r2SCAN gives Y2Pt5Cu2Au (P4/mbm) a mean Y Bader volume of 13.6 Å³, a mean Pt Bader volume of 19.9 Å³, a mean Cu Bader volume of 11.3 Å³ and a mean Au Bader volume of 19.1 Å³.

r²SCAN+rVV10 gives vacancy-ordered double perovskite rubidium hexabromotellurate a mean Rb Bader volume of 29.9 Å³, a mean Te Bader volume of 19.1 Å³ and a mean Br Bader volume of 37.9 Å³.